Calculated properties

crystal; symmetry; method; result
Y3SnTe2; Immm; r2SCAN+rVV10; "4d-projected local density of states at the Fermi level per eV per yttrium atom 0.50; 5s-projected local density of states at the Fermi level per eV per tin atom 0.004; 5p-projected local density of states at the Fermi level per eV per tin atom 0.12; 5s-projected local density of states at the Fermi level per eV per tellurium atom 0.003; 5p-projected local density of states at the Fermi level per eV per tellurium atom 0.061"
Sr5Au2; #15; r2SCAN meta-GGA; "4d-projected local density of states at the Fermi level per eV per strontium atom 0.79; 5d-projected local density of states at the Fermi level per eV per gold atom 0.036"
AgV2S4; #156; r2SCAN+rVV10; "4d-projected local density of states at the Fermi level per eV per silver atom 0.011; 3d-projected local density of states at the Fermi level per eV per vanadium atom 0.85; 3p-projected local density of states at the Fermi level per eV per sulfur atom 0.071"
La2ScPt3Al4; #115; r2SCAN meta-GGA; "5d-projected local density of states at the Fermi level per eV per lanthanum atom 0.79; 4f-projected local density of states at the Fermi level per eV per lanthanum atom 0.11; 3d-projected local density of states at the Fermi level per eV per scandium atom 1.07; 5d-projected local density of states at the Fermi level per eV per platinum atom 0.26; 3p-projected local density of states at the Fermi level per eV per aluminum atom 0.57"
Ba3Ag4In4; #12; r2SCAN meta-GGA; "5d-projected local density of states at the Fermi level per eV per barium atom 0.60; 4d-projected local density of states at the Fermi level per eV per silver atom 0.056; 5s-projected local density of states at the Fermi level per eV per indium atom 0.041; 5p-projected local density of states at the Fermi level per eV per indium atom 0.95"
Ca3Mg7Rh4; C2/m; r2SCAN meta-GGA; "3d-projected local density of states at the Fermi level per eV per calcium atom 0.25; 4d-projected local density of states at the Fermi level per eV per rhodium atom 0.31"
Ba4GdMn3O12; R-3m; r2SCAN+U; "5d-projected local density of states at the Fermi level per eV per barium atom 0.047; 5d-projected local density of states at the Fermi level per eV per gadolinium atom 0.038; 4f-projected local density of states at the Fermi level per eV per gadolinium atom 0.29; 3d-projected local density of states at the Fermi level per eV per manganese atom 0.44; 2p-projected local density of states at the Fermi level per eV per oxygen atom 0.62"
Y2Pd3Si5; #72; r2SCAN meta-GGA; "4d-projected local density of states at the Fermi level per eV per yttrium atom 0.33; 4d-projected local density of states at the Fermi level per eV per palladium atom 0.13; 3p-projected local density of states at the Fermi level per eV per silicon atom 0.19"
La2Rh3ZnSi4; #115; r2SCAN meta-GGA; "5d-projected local density of states at the Fermi level per eV per lanthanum atom 0.65; 4f-projected local density of states at the Fermi level per eV per lanthanum atom 0.080; 4d-projected local density of states at the Fermi level per eV per rhodium atom 0.56; 3d-projected local density of states at the Fermi level per eV per zinc atom 0.020; 3p-projected local density of states at the Fermi level per eV per silicon atom 0.45"
Th2Ni17-type Yb2Co17; -; r2SCAN meta-GGA; "5d-projected local density of states at the Fermi level per eV per ytterbium atom 0.37; 4f-projected local density of states at the Fermi level per eV per ytterbium atom 1.64; 3d-projected local density of states at the Fermi level per eV per cobalt atom 0.78"
CuFe2O2(PO4)2; #14; r2SCAN+U; "3d-projected local density of states at the Fermi level per eV per copper atom 0.20; 3d-projected local density of states at the Fermi level per eV per iron atom 0.12; 3p-projected local density of states at the Fermi level per eV per phosphorus atom 0.003; 2p-projected local density of states at the Fermi level per eV per oxygen atom 0.20"
ScRu6Ga5; #71; r2SCAN meta-GGA; "3d-projected local density of states at the Fermi level per eV per scandium atom 0.19; 4d-projected local density of states at the Fermi level per eV per ruthenium atom 1.24; 4s-projected local density of states at the Fermi level per eV per gallium atom 0.018; 4p-projected local density of states at the Fermi level per eV per gallium atom 0.14"
La2Pt4Sb3As; P-4m2; r2SCAN meta-GGA; "5d-projected local density of states at the Fermi level per eV per lanthanum atom 0.36; 4f-projected local density of states at the Fermi level per eV per lanthanum atom 0.085; 5d-projected local density of states at the Fermi level per eV per platinum atom 0.21; 5s-projected local density of states at the Fermi level per eV per antimony atom 0.025; 5p-projected local density of states at the Fermi level per eV per antimony atom 0.23; 4s-projected local density of states at the Fermi level per eV per arsenic atom 0.026"
VCrP2; P-3m1; r2SCAN meta-GGA; "3d-projected local density of states at the Fermi level per eV per vanadium atom 0.26; 3d-projected local density of states at the Fermi level per eV per chromium atom 0.21; 3p-projected local density of states at the Fermi level per eV per phosphorus atom 0.056"
Ta4CTe5; #12; r2SCAN meta-GGA; "5d-projected local density of states at the Fermi level per eV per tantalum atom 0.55; 2p-projected local density of states at the Fermi level per eV per carbon atom 0.036; 5s-projected local density of states at the Fermi level per eV per tellurium atom 0.007; 5p-projected local density of states at the Fermi level per eV per tellurium atom 0.16"
La2MgNi; #123; r2SCAN meta-GGA; "5d-projected local density of states at the Fermi level per eV per lanthanum atom 0.86; 4f-projected local density of states at the Fermi level per eV per lanthanum atom 0.099; 3d-projected local density of states at the Fermi level per eV per nickel atom 0.43"
Y3Pd5Ag; #193; r2SCAN meta-GGA; "4d-projected local density of states at the Fermi level per eV per yttrium atom 0.59; 4d-projected local density of states at the Fermi level per eV per palladium atom 0.14; 4d-projected local density of states at the Fermi level per eV per silver atom 0.077"
LaPd6Sb3; #1; r2SCAN meta-GGA; "5d-projected local density of states at the Fermi level per eV per lanthanum atom 0.44; 4f-projected local density of states at the Fermi level per eV per lanthanum atom 0.067; 4d-projected local density of states at the Fermi level per eV per palladium atom 0.28; 5s-projected local density of states at the Fermi level per eV per antimony atom 0.091; 5p-projected local density of states at the Fermi level per eV per antimony atom 0.50"
Ti5Ge4; #62; r2SCAN meta-GGA; "3d-projected local density of states at the Fermi level per eV per titanium atom 0.83; 4s-projected local density of states at the Fermi level per eV per germanium atom 0.006; 4p-projected local density of states at the Fermi level per eV per germanium atom 0.073"
YP2; P21/c; r2SCAN meta-GGA; "4d-projected local density of states at the Fermi level per eV per yttrium atom 0.037; 3p-projected local density of states at the Fermi level per eV per phosphorus atom 0.019"
MgFeP; #62; r2SCAN meta-GGA; "3d-projected local density of states at the Fermi level per eV per iron atom 0.69; 3p-projected local density of states at the Fermi level per eV per phosphorus atom 0.16"
V6PdAs; #200; r2SCAN meta-GGA; "3d-projected local density of states at the Fermi level per eV per vanadium atom 1.03; 4d-projected local density of states at the Fermi level per eV per palladium atom 0.25; 4s-projected local density of states at the Fermi level per eV per arsenic atom 0.023; 4p-projected local density of states at the Fermi level per eV per arsenic atom 0.13"
FeNi6Pt12; R-3; r2SCAN meta-GGA; "3d-projected local density of states at the Fermi level per eV per iron atom 0.50; 3d-projected local density of states at the Fermi level per eV per nickel atom 1.15; 5d-projected local density of states at the Fermi level per eV per platinum atom 0.71"
MnRh2Ir5; #139; r2SCAN meta-GGA; "3d-projected local density of states at the Fermi level per eV per manganese atom 0.58; 4d-projected local density of states at the Fermi level per eV per rhodium atom 1.05; 5d-projected local density of states at the Fermi level per eV per iridium atom 0.94"
La4SnAsSe2; #10; r2SCAN+rVV10; "5d-projected local density of states at the Fermi level per eV per lanthanum atom 0.43; 4f-projected local density of states at the Fermi level per eV per lanthanum atom 0.072; 5s-projected local density of states at the Fermi level per eV per tin atom 0.001; 5p-projected local density of states at the Fermi level per eV per tin atom 0.18; 4s-projected local density of states at the Fermi level per eV per arsenic atom 0.001; 4p-projected local density of states at the Fermi level per eV per arsenic atom 0.056"
Au2SnBi; #6; r2SCAN meta-GGA; "5d-projected local density of states at the Fermi level per eV per gold atom 0.10; 5s-projected local density of states at the Fermi level per eV per tin atom 0.10; 5p-projected local density of states at the Fermi level per eV per tin atom 0.53; 6s-projected local density of states at the Fermi level per eV per bismuth atom 0.030; 6p-projected local density of states at the Fermi level per eV per bismuth atom 0.59"
Ag2Te; Pmmn; r2SCAN meta-GGA; "4d-projected local density of states at the Fermi level per eV per silver atom 0.002; 5s-projected local density of states at the Fermi level per eV per tellurium atom 0.00; 5p-projected local density of states at the Fermi level per eV per tellurium atom 0.015"
Mg8RhCu2; #12; r2SCAN meta-GGA; "4d-projected local density of states at the Fermi level per eV per rhodium atom 0.40; 3d-projected local density of states at the Fermi level per eV per copper atom 0.041"
Pd2AgGa6; C2/m; r2SCAN meta-GGA; "4d-projected local density of states at the Fermi level per eV per palladium atom 0.23; 4d-projected local density of states at the Fermi level per eV per silver atom 0.087; 4s-projected local density of states at the Fermi level per eV per gallium atom 0.052; 4p-projected local density of states at the Fermi level per eV per gallium atom 0.29"
ordered CaMg0.25Zn0.75; #166; r2SCAN meta-GGA; "3d-projected local density of states at the Fermi level per eV per calcium atom 0.72; 3d-projected local density of states at the Fermi level per eV per zinc atom 0.005"
TiVMoAl; #216; r2SCAN meta-GGA; "3d-projected local density of states at the Fermi level per eV per titanium atom 0.70; 3d-projected local density of states at the Fermi level per eV per vanadium atom 0.37; 4d-projected local density of states at the Fermi level per eV per molybdenum atom 0.22; 3p-projected local density of states at the Fermi level per eV per aluminum atom 0.063"
BaAu4Sn4; #12; r2SCAN meta-GGA; "5d-projected local density of states at the Fermi level per eV per barium atom 0.56; 5d-projected local density of states at the Fermi level per eV per gold atom 0.093; 5s-projected local density of states at the Fermi level per eV per tin atom 0.090; 5p-projected local density of states at the Fermi level per eV per tin atom 0.50"